Computed values

At the a calculation of effective masses (r2SCAN on HSE06's structure, without spin-orbit coupling) level, double perovskite Ba<sub>2</sub>CaMoO<sub>6</sub> shows a hole effective mass in the lightest direction of 2.52 m₀, a hole effective mass in the heaviest direction of 2.52 m₀, a separation ΔE between the top valence band and the next lower band at the hole band edge of 0.00 eV, a minimum vertical separation between the two lowest conduction bands near the CBM (r2SCAN) of 0.85 eV and a minimum energy spacing between the highest and second-highest valence bands near the band edge of 0.00 eV.

At the a calculation of effective masses (r2SCAN on HSE06's structure, without spin-orbit coupling) level, Ba<sub>2</sub>PbTeO<sub>6</sub> (R-3) shows a hole effective mass in the lightest direction of 0.96 m₀, a hole effective mass in the heaviest direction of 1.01 m₀, a separation ΔE between the top valence band and the next lower band at the hole band edge of 0.99 eV, a minimum vertical separation between the two lowest conduction bands near the CBM (r2SCAN) of 1.91 eV and a minimum energy spacing between the highest and second-highest valence bands near the band edge of 0.91 eV.

At the a calculation of effective masses (r2SCAN on HSE06's structure, without spin-orbit coupling) level, K<sub>2</sub>AgPdCl<sub>5</sub> (P4/mmm) shows a hole effective mass in the lightest direction of 0.56 m₀, a hole effective mass in the heaviest direction of 0.75 m₀, a separation ΔE between the top valence band and the next lower band at the hole band edge of 0.66 eV, a minimum interband spacing to the next-higher band over near-edge electron states of 3.93 eV, a minimum energy spacing between the highest and second-highest valence bands near the band edge of 0.50 eV and a largest r²SCAN effective mass of either carrier type along any direction of 0.75 m₀.

According to a calculation of effective masses (r2SCAN on HSE06's structure, without spin-orbit coupling), Sr<sub>2</sub>AlSbO<sub>6</sub> (P4/mmm) has a hole effective mass in the lightest direction of 0.93 m₀, a separation ΔE between the top valence band and the next lower band at the hole band edge of 0.63 eV, a minimum interband spacing to the next-higher band over near-edge electron states of 3.68 eV and a minimum energy spacing between the highest and second-highest valence bands near the band edge of 0.56 eV.

At the a calculation of effective masses (r2SCAN on HSE06's structure, without spin-orbit coupling) level, K2NiF4-type Ca<sub>2</sub>GeO<sub>4</sub> (I4/mmm) shows a hole effective mass in the lightest direction of 0.80 m₀, a hole effective mass in the heaviest direction of 2.33 m₀, a separation ΔE between the top valence band and the next lower band at the hole band edge of 0.25 eV, a minimum vertical separation between the two lowest conduction bands near the CBM (r2SCAN) of 1.42 eV and a minimum energy spacing between the highest and second-highest valence bands near the band edge of 0.16 eV.

At the a calculation of effective masses (r2SCAN on HSE06's structure, without spin-orbit coupling) level, NaLi<sub>2</sub>BN<sub>2</sub> (I4/mmm) shows a hole effective mass in the lightest direction of 0.70 m₀, a hole effective mass in the heaviest direction of 1.84 m₀, a separation ΔE between the top valence band and the next lower band at the hole band edge of 0.00 eV, a minimum vertical separation between the two lowest conduction bands near the CBM (r2SCAN) of 2.58 eV and a minimum energy spacing between the highest and second-highest valence bands near the band edge of 0.00 eV.

At the a calculation of effective masses (r2SCAN on HSE06's structure, without spin-orbit coupling) level, NaTlO2 (R-3m) shows a hole effective mass in the lightest direction of 1.98 m₀, a hole effective mass in the heaviest direction of 9.82 m₀, a separation ΔE between the top valence band and the next lower band at the hole band edge of 0.00 eV, a minimum interband spacing to the next-higher band over near-edge electron states of 4.65 eV and a minimum energy spacing between the highest and second-highest valence bands near the band edge of 0.00 eV.

At the a calculation of effective masses (r2SCAN on HSE06+D3's structure, without spin-orbit coupling) level, SbSeI (Pnma) shows a hole effective mass in the lightest direction of 0.75 m₀, a hole effective mass in the heaviest direction of 1.22 m₀, a separation ΔE between the top valence band and the next lower band at the hole band edge of 0.08 eV, a minimum interband spacing to the next-higher band over near-edge electron states of 0.00 eV, a minimum energy spacing between the highest and second-highest valence bands near the band edge of 0.00 eV and a limited DOS mass of electrons calculated with r2SCAN of 0.92 m₀.

At the a calculation of effective masses (r2SCAN on HSE06's structure, without spin-orbit coupling) level, GaSnSbO<sub>6</sub> (Cm) shows a hole effective mass in the lightest direction of 2.03 m₀, a hole effective mass in the heaviest direction of 14.8 m₀, a separation ΔE between the top valence band and the next lower band at the hole band edge of 0.22 eV, a minimum vertical separation between the two lowest conduction bands near the CBM (r2SCAN) of 3.23 eV and a minimum energy spacing between the highest and second-highest valence bands near the band edge of 0.08 eV.

At the DFT (r2SCAN) level, chalcopyrite CuBS<sub>2</sub> shows a hole effective mass in the lightest direction of 0.88 m₀, a hole effective mass in the heaviest direction of 0.99 m₀, a separation ΔE between the top valence band and the next lower band at the hole band edge of 0.27 eV, a minimum interband spacing to the next-higher band over near-edge electron states of 1.14 eV and a smallest r²SCAN direct gap between the top two valence bands near the band edge of 0.23 eV.

According to a calculation of effective masses (r2SCAN on HSE06's structure, without spin-orbit coupling), In<sub>2</sub>GeSiO<sub>6</sub> (C2) has a hole effective mass in the lightest direction of 2.40 m₀, a hole effective mass in the heaviest direction of 6.21 m₀, a separation ΔE between the top valence band and the next lower band at the hole band edge of 1.54 eV, a minimum interband spacing to the next-higher band over near-edge electron states of 0.67 eV, a minimum energy spacing between the highest and second-highest valence bands near the band edge of 0.22 eV and an energy of the lowest opposite-spin conduction state above the conduction band minimum of 0.00 eV.

According to r2SCAN+D4, α-TiNBr (Pmmn) has a hole effective mass in the lightest direction of 0.21 m₀, a separation ΔE between the top valence band and the next lower band at the hole band edge of 0.22 eV, an in-plane electron mass anisotropy m*<sub>max</sub>/m*<sub>min</sub> of 1.7 and an electron mass m<sub>n</sub>* along the lightest direction parallel to the layers of 0.23 m₀.

According to a calculation of effective masses (r2SCAN on HSE06's structure, without spin-orbit coupling), Zn<sub>2</sub>Al<sub>3</sub>Sb<sub>3</sub>Se<sub>2</sub> (C2) has a hole effective mass in the lightest direction of 0.32 m₀, a hole effective mass in the heaviest direction of 5.75 m₀, a separation ΔE between the top valence band and the next lower band at the hole band edge of 0.17 eV, a minimum interband spacing to the next-higher band over near-edge electron states of 1.69 eV, a minimum energy spacing between the highest and second-highest valence bands near the band edge of 0.11 eV and a larger of mean m<sub>e</sub>* and mean m<sub>h</sub>* at the r²SCAN level of 0.64 m₀.

At the a calculation of effective masses (r2SCAN on HSE06's structure, without spin-orbit coupling) level, Li2ThAs2 (P-3m1) shows a hole effective mass in the lightest direction of 0.64 m₀, a hole effective mass in the heaviest direction of 1.02 m₀, a separation ΔE between the top valence band and the next lower band at the hole band edge of 0.00 eV, a minimum interband spacing to the next-higher band over near-edge electron states of 0.95 eV, a minimum energy spacing between the highest and second-highest valence bands near the band edge of 0.00 eV and a larger of mean m<sub>e</sub>* and mean m<sub>h</sub>* at the r²SCAN level of 0.73 m₀.

According to a calculation of effective masses (r2SCAN on HSE06's structure, without spin-orbit coupling), KTlSe (P4/nmm) has a hole effective mass in the lightest direction of 0.72 m₀, a hole effective mass in the heaviest direction of 1.17 m₀, a separation ΔE between the top valence band and the next lower band at the hole band edge of 0.16 eV, a minimum interband spacing to the next-higher band over near-edge electron states of 0.00 eV, a minimum energy spacing between the highest and second-highest valence bands near the band edge of 0.00 eV and a larger of mean m<sub>e</sub>* and mean m<sub>h</sub>* at the r²SCAN level of 0.83 m₀.

At the DFT (r2SCAN) level, CsGaSe2 (C2/c) shows a hole effective mass in the lightest direction of 1.42 m₀, a hole effective mass in the heaviest direction of 20.52 m₀, a DOS effective mass m<sub>d</sub>* for holes of 3.43 m₀, a separation ΔE between the top valence band and the next lower band at the hole band edge of 0.28 eV, a minimum energy spacing between the highest and second-highest valence bands near the band edge of 0.12 eV and an energy separation between the VBM and the opposite-spin valence band edge of 0.00 eV.

According to a calculation of effective masses (r2SCAN on HSE06's structure, without spin-orbit coupling), Rb<sub>2</sub>PtS (Cmcm) has a hole effective mass in the lightest direction of 0.71 m₀, a hole effective mass in the heaviest direction of 5.57 m₀, a separation ΔE between the top valence band and the next lower band at the hole band edge of 0.60 eV, a minimum interband spacing to the next-higher band over near-edge electron states of 0.50 eV and a minimum energy spacing between the highest and second-highest valence bands near the band edge of 0.53 eV.

According to a calculation of effective masses (r2SCAN on HSE06's structure, without spin-orbit coupling), double perovskite Ba<sub>2</sub>ZnMoO<sub>6</sub> has a hole effective mass in the lightest direction of 1.03 m₀, a hole effective mass in the heaviest direction of 1.03 m₀, a separation ΔE between the top valence band and the next lower band at the hole band edge of 0.36 eV, a minimum interband spacing to the next-higher band over near-edge electron states of 0.66 eV, a minimum energy spacing between the highest and second-highest valence bands near the band edge of 0.00 eV and a larger of mean m<sub>e</sub>* and mean m<sub>h</sub>* at the r²SCAN level of 1.59 m₀.

According to a calculation of effective masses (r2SCAN on HSE06's structure, without spin-orbit coupling), CuCdSi<sub>3</sub>As<sub>5</sub> (P1) has a hole effective mass in the lightest direction of 0.15 m₀, a hole effective mass in the heaviest direction of 1.86 m₀, a separation ΔE between the top valence band and the next lower band at the hole band edge of 0.23 eV, a minimum interband spacing to the next-higher band over near-edge electron states of 0.76 eV, a minimum energy spacing between the highest and second-highest valence bands near the band edge of 0.16 eV and a larger of mean m<sub>e</sub>* and mean m<sub>h</sub>* at the r²SCAN level of 0.33 m₀.

According to a calculation of effective masses (r2SCAN on HSE06's structure, without spin-orbit coupling), Ga<sub>4</sub>AlSbP<sub>4</sub> (Cm) has a hole effective mass in the lightest direction of 0.12 m₀, a hole effective mass in the heaviest direction of 18.14 m₀, a separation ΔE between the top valence band and the next lower band at the hole band edge of 1.29 eV, a minimum interband spacing to the next-higher band over near-edge electron states of 0.16 eV, a minimum energy spacing between the highest and second-highest valence bands near the band edge of 0.43 eV and a larger of mean m<sub>e</sub>* and mean m<sub>h</sub>* at the r²SCAN level of 0.35 m₀.

According to a calculation of effective masses (r2SCAN on HSE06+D3's structure, without spin-orbit coupling), CuInP<sub>2</sub>Se<sub>6</sub> (R3) has a hole effective mass in the lightest direction of 0.76 m₀, a hole effective mass in the heaviest direction of 8.17 m₀, a separation ΔE between the top valence band and the next lower band at the hole band edge of 0.06 eV, a minimum interband spacing to the next-higher band over near-edge electron states of 0.84 eV and a minimum energy spacing between the highest and second-highest valence bands near the band edge of 0.00 eV.

According to DFT (r2SCAN), CuGaSi<sub>2</sub>As<sub>4</sub> (Pc) has a hole effective mass in the lightest direction of 0.45 m₀, a hole effective mass in the heaviest direction of 0.88 m₀, a DOS effective mass m<sub>d</sub>* for holes of 0.75 m₀, a separation ΔE between the top valence band and the next lower band at the hole band edge of 0.02 eV, a minimum energy spacing between the highest and second-highest valence bands near the band edge of 0.00 eV and an energy separation between the VBM and the opposite-spin valence band edge of 0.00 eV.

According to a calculation of effective masses (r2SCAN on HSE06's structure, without spin-orbit coupling), CaMgZnP<sub>2</sub> (P3m1) has a hole effective mass in the lightest direction of 0.48 m₀, a hole effective mass in the heaviest direction of 0.69 m₀, a separation ΔE between the top valence band and the next lower band at the hole band edge of 0.00 eV, a minimum interband spacing to the next-higher band over near-edge electron states of 1.30 eV and a minimum energy spacing between the highest and second-highest valence bands near the band edge of 0.00 eV.

According to a calculation of effective masses (r2SCAN on HSE06's structure, without spin-orbit coupling), KLiTiO<sub>3</sub> (Cmcm) has a hole effective mass in the lightest direction of 1.45 m₀, a hole effective mass in the heaviest direction of 8.10 m₀, a separation ΔE between the top valence band and the next lower band at the hole band edge of 0.26 eV, a minimum interband spacing to the next-higher band over near-edge electron states of 0.79 eV and a minimum energy spacing between the highest and second-highest valence bands near the band edge of 0.00 eV.